First-principles data

MoCoNi3 (Cm) was studied in r²SCAN, where its mean Bader charge (Mo) equals 0.72 e, its mean Bader charge (Co) equals 0.00 e and its mean Bader charge (Ni) equals -0.24 e.
copper uranate (CuUO4) (P21/c) was studied in r2SCAN+U, where its field gradient Vzz (Cu) equals -13.0 ×10²¹ V/m², its field gradient's asymmetry (Cu) equals 0.25, its quadrupole coupling size (Cu) equals 69.4 MHz and its highest NQR line (Cu) equals 35.1 MHz.
Within r²SCAN, YbTiSbO6 (P312) is found to have an effective density of valence states at 300 K of 6e+20 per cm³, a distance to the next valence band of its spin of 0.00 eV and a distance to the valence top of the other spin of 0.12 eV.
Within r²SCAN, the (20-1) surface of La4IrO7 (C2/m) (ending in O over La) is found to have a work function of 3.45 eV.
Ti8Na3O16 (Pm) was studied in r²SCAN, where its shear modulus equals 79 GPa and its Young's modulus equals 201 GPa.
Within r2SCAN with HSE06 band edges, a Co dopant on a Ta site (CoTa) in M-type holmium tantalate is found to have a unpaired electrons (charge +3) of 5, a unpaired electrons (charge +1) of 3, a unpaired electrons (charge -1) of 5, a unpaired electrons (charge -2) of 4 and a unpaired electrons (charge -3) of 3.
Within r2SCAN+rVV10 shifted to the HSE06 gap, MgRb2CsCl5 (Immm) is found to have a refractive index at 589 nm (along a) of 1.63, a refractive index at 589 nm (along b) of 1.62 and a refractive index at 589 nm (along c) of 1.63.
Within r2SCAN+rVV10, C18H28CuN6O10 (P-1) is found to have a magnetisation of 0.021 T.